Compound; Symmetry; Functional; Result
Y3Ga2Sn2; C2/m; r2SCAN meta-GGA; "unit cell volume 346.9 Å³; number of atoms in the cell 14"
IrNiPb4; P4/mmm; PET-OMat-S (machine-learned potential); volume of the unit cell (Z = 1) 148.2 Å³
lithium perchlorate; Pnma; r2SCAN meta-GGA; "cell volume 283.7 Å³; number of formula units Z 4"
Ag2SeBr6; Fm-3m; PET-OMAD-S (machine-learned potential); conventional cell volume (36 atoms) 967.6 Å³
cubic double perovskite Sr2MnMoO6; -; SevenNet-l3i5 (machine-learned potential); "unit cell volume 537.1 Å³; number of formula units Z 4; volume per atom 13.43 Å³"
La2CoNiSn4; Amm2; r2SCAN meta-GGA; "unit cell volume 379.8 Å³; number of formula units Z 2"
ordered HgSe0.5Te0.5; I-42d; r2SCAN meta-GGA; "unit cell volume 518.6 Å³; number of atoms in the cell 16"
In2NSb; Pmc21; r2SCAN meta-GGA; "unit-cell volume (8 atoms) 190.9 Å³; volume per atom 23.86 Å³"
Li3Pb; Fm-3m; DFT (PBEsol); "volume of the conventional unit cell 288.9 Å³; number of formula units Z 4"
cesium nitrate; Pmmn; r2SCAN meta-GGA; "cell volume V 175.6 Å³; number of formula units Z 2"
Cu2CaGeTe4; I-42m; r2SCAN meta-GGA; unit-cell volume (Z = 2) 486.2 Å³
Mg2Zn5S4Se3; R3m; DFT (PBEsol); unit-cell volume (hexagonal axes, 42 atoms) 903.4 Å³